We ran HSE on TiCu2Al (space group Fm-3m) and found that its cell volume V (16 atoms) is 216.6 Å³ and its volume per atom is 13.54 Å³. When LiZnPS₄ (space group I4̄) is calculated with r2SCAN+rVV10, the conventional cell volume (14 atoms) is 292.3 Å³. When NpGeBr₆ (space group C2/m) is calculated with r2SCAN+rVV10, the unit-cell volume is 520.6 Å³ and the number of formula units Z is 2. We ran GGA-PBE on CaVCl₅ (space group C2/c) and found that its conventional cell volume is 691.0 Å³, its number of formula units Z is 4 and its volume per atom is 24.68 Å³. We ran r²SCAN on Ba₆Cu₁₁F₃₄ (space group P1̄) and found that its unit cell volume (Z = 1) is 691.1 Å³ and its volume per atom is 13.55 Å³. We ran GGA-PBEsol on CuAl (space group P6/mmm) and found that its conventional cell volume is 88.73 Å³, its number of atoms in the cell is 6 and its volume per atom is 14.79 Å³. We ran GGA-PBE on Ni₂GeSi (space group P2₁/m) and found that its unit-cell volume is 103.9 Å³ and its number of formula units Z is 2. When L10 PtPd is calculated with GGA-PBE, the conventional cell volume (Z = 1) is 30.81 Å³ and the volume per atom is 15.40 Å³.